DFT results

At the PBEsol level, a substitutional Sr impurity at the Co site (site 3 of 3) in Co₃TeO₆ [R3] (on 1 of 12 sublattice sites) (remark: not the ground state) shows an a-axis lattice constant of 5.221 angstrom, a lattice parameter c of 13.71 angstrom, a mean dopant–neighbour distance over the 6 closest atoms of 2.451 angstrom and a relative variation of the volume per atom of 3.058 %.
At the r2SCAN level, GdMg₂Au(112) [Cmcm] shows an E_surf of 0.98 J/m2.
At the r²SCAN+rVV10 level, C₈H₁₃NO₅S [Cmc2₁] shows an energy above hull (E_hull) of 234 meV per atom, an E_coh per atom of 4.48 eV per atom and a theoretical density of 1.57 g cm⁻³.
According to HSE06 + SOC, the Hg₀.₆₂₅Zn₀.₃₇₅S/Zn₀.₇₅Mg₀.₂₅S₀.₃₇₅Se₀.₅₆₂₅Te₀.₀₆₂₅ interface, (001) orientation, at the in-plane lattice constant of GaAs has a conduction band offset ΔE_c (positive if lower in Hg₀.₆₂₅Zn₀.₃₇₅S) of 1.400 eV, a valence band offset ΔE_v (positive if lower in Zn₀.₇₅Mg₀.₂₅S₀.₃₇₅Se₀.₅₆₂₅Te₀.₀₆₂₅) of -0.092 eV, a calculated band gap of Hg₀.₆₂₅Zn₀.₃₇₅S of 1.215 eV and a calculated band gap of Zn₀.₇₅Mg₀.₂₅S₀.₃₇₅Se₀.₅₆₂₅Te₀.₀₆₂₅ of 2.522 eV.
At the r2SCAN level, Lu₃Sc₄MgIr₈ [Pmmm] shows a V/N of 17.1 Å³/atom.
At the HSE06 level, V₂Ru₃Ir₃ [R3̄m] (periodic 2/2 multilayer) shows an average DOS within approximately ±0.4 eV of the Fermi level of 0.596 states/eV per atom.
According to LDA, orthorhombic KCNS(010) (13.1-Å-thick slab) has a surface ionization energy of 6.18 eV.
According to r2SCAN, Ho₂Zn(SO₄)₂(TeO₃)₂ [P1̄] has a frequency of the most intense IR-active phonon of 1165 cm^-1, an integrated IR intensity (strongest peak) of 2310 km/mol, a sum of infrared (IR) band intensities of 14240 km/mol and an ω_LO,max of 1229 cm^-1.
At the r2SCAN level, MgCoSb [P4/nmm] shows a resistivity–mean free path product along the worst axis of 69.3 ×10⁻¹⁶ Ω m².
At the r²SCAN+rVV10 level, KCrP2Se7 [C2] shows an energy above hull (E_hull) of 5 meV per atom, an E_coh per atom of 3.30 eV per atom and a theoretical density of 3.95 g cm⁻³.
At the r2SCAN level, Cu₃SnO₄ [I4̄2m] shows a Curie temperature (Tc) of 101 K, a T_MFA of 117 K, a Curie–Weiss temperature of 117 K and a width of the magnon spectrum of 76 meV.
At the r2SCAN level, TiTaMo [C2/m] shows an interband part of Im ε(ω) at a photon energy of 3 eV of 22 and an interband part of Im ε(ω) at a photon energy of 5 eV of 15.
At the HSE06 level, CsMgAuSe₂ [P2/c] shows a calculated E_g (direct) of 3.101 eV.
At the PBEsol level, Tl₃Na₆SbAs₂O₁₂ [I222] shows an electron band mass of 1.50 m_e.
At the r²SCAN shifted to the HSE06 gap level, GdTmAg2O4 [P-3m1] (remark: 4f levels left out) shows a threshold energy for direct absorption of 1 per micrometer of 4.52 eV, a calculated absorption onset relative to the band gap of 0.77 eV, a threshold energy for direct absorption of 10 per micrometer of 4.58 eV, a direct absorption coefficient at 589 nm of 0.00 per μm and a limiting efficiency of a 0.5-micrometre-thick solar cell based on the direct absorption spectrum of 0.0 %.
According to r2SCAN, KNaMo₂O₆ [P4/mmm] has an enthalpy of formation of -2.21 eV per atom.
At the r2SCAN level, BaCePt₂As₂ [P3̄m1] shows an EFG V_zz (Ba) of -7.04 ×10²¹ V/m², a η of the EFG at Ba of 0.00, a Ba NQCC (absolute value) of 40.2 MHz, a max. NQR freq. (Ba) of 20.1 MHz, an EFG V_zz (As) of -14.4 ×10²¹ V/m² and a η of the EFG at As of 0.00.
According to r2SCAN, Be₂Ge₂AsP₃ [C2] has an EFG V_zz (Be) of 0.088 ×10²¹ V/m², a η of the EFG at Be of 0.35, a Be NQCC (absolute value) of 0.112 MHz, a max. NQR freq. (Be) of 0.057 MHz, an EFG V_zz (Ge) of -0.46 ×10²¹ V/m² and a η of the EFG at Ge of 0.75.
At the HSE06 level, a defect pair of a substitutional Fe impurity at the Ga site and Li at an interstitial site in wurtzite GaN shows a defect magnetic moment μ in the q = +1 state of 5 μB and a defect magnetic moment μ in the q = 0 state of 4 μB.
At the r2SCAN level, Pd₅Si₂ [C2/c] (under 2 GPa) shows an average DOS within approximately ±0.4 eV of the Fermi level of 0.305 states/eV per atom.
According to r2SCAN, GaAl3P4 [P-43m] has an EFG V_zz (Ga) of 0.00 ×10²¹ V/m², an EFG V_zz (Al) of 0.00 ×10²¹ V/m², an EFG V_zz (P) of 2.24 ×10²¹ V/m² and a η of the EFG at P of 0.00.
According to r2SCAN, NaGaAlSnAs₃ [R3m] has a theoretical density of 4.40 g cm⁻³, an E_hull (compound itself excluded from the hull) of 23 meV per atom and an E_coh per atom of 3.23 eV per atom.
At the PBEsol level, V₂SnSb [Pmma] (periodic 2/2 multilayer) shows an enthalpy of formation of -0.15 eV per atom.
At the r²SCAN+U level, Ruddlesden–Popper Ca₃Mn₂O₇ [Cmc2₁] shows a pressure derivative of the band gap of 24.7 meV/GPa, a calculated change in band gap per unit volumetric strain of -4.06 eV, a calculated hydrostatic deformation potential of the lowest direct gap (dE/d ln V) of -4.06 eV, a d ln M/d ln V of 0.50 and an incompressibility K of 164 GPa.
According to r2SCAN, Ag₁₂Al₃Sn [P4/mmm] has a 450 nm reflectance of 60 %, a 550 nm reflectance of 78 %, a 633 nm reflectance of 83 % and a 650 nm reflectance of 82 %.
At the vdW-DF-cx level, tetragonal Mn₂Sb shows a magnetic moment of 0.47 Bohr magnetons per atom. In experiments on it, the saturation moment per atom is 0.627 μB (tetragonal).
At the r²SCAN+rVV10 level, C₁₆H₁₆CdN₆O₈ [P1̄] shows an EFG V_zz (Cd) of -11.2 ×10²¹ V/m² and a η of the EFG at Cd of 0.30.
At the r2SCAN level, NaLiCuPS₄ [I4̄] ((001)-plane biaxial strain: +0.8%) shows a V/N of 19.6 Å³/atom.
According to r²SCAN + SOC, AgTaS₃ [Cmcm] (remark: The undoped crystal's own electrons and holes change the coefficient by 10 μV/K or more up to 10¹⁹ per cm³ at 300 K, up to 10²⁰ at 600 K and up to 10²⁰ at 900 K, and the second set's often at heavier doping and lower temperature too. Those values hang on the gap, and on giving electrons and holes the same relaxation time. r2SCAN usually makes a gap too narrow. HSE06 gives these bands a gap of 0.41 eV) has an undoped electrical conductivity over relaxation time along the c axis at 300 K of 1.4 ×10¹⁸ per Ω m s, an undoped electrical conductivity over relaxation time along the c axis at 600 K of 4.1 ×10¹⁸ per Ω m s and an undoped electrical conductivity over relaxation time along the c axis at 900 K of 7.4 ×10¹⁸ per Ω m s.
At the r2SCAN level, CaMg3Ir [P21/m] shows a plasma energy of 4.03 eV, a Fermi velocity v_F (rms) of 5.94 ×10⁵ m/s, a product of resistivity and mean free path of 18.9 ×10⁻¹⁶ Ω m², a lowest plasma frequency ω_p of 3.44 eV, a maximum plasma energy ħω_p of 4.95 eV and a figure of merit ρλ along the optimal transport axis of 13.3 ×10⁻¹⁶ Ω m².
According to r²SCAN+rVV10, the (10-2) surface of Zn3Al2Te6 [C2] has an E_surf of 0.50 J/m2.
At the r2SCAN level, MgPdF₆(101̄1) [R3̄] (a half layer of Mg termination above F, from the bulk band edges) shows a surface ionization energy of 10.09 eV.